Simulation summary

With DFT (r2SCAN), we obtain for Ta2Pd8Al (space group Immm) a ħω_p (intraband, unscreened) of 3.18 eV, a minimum unscreened plasma energy over polarizations of 1.89 eV, a lowest bulk plasmon energy of 22.49 eV, a total solar absorptance of an opaque surface of 44 %, a fraction of daylight transmitted by a 10-nm-thick film of 15 % and a width of the hyperbolic region of 0.00 eV.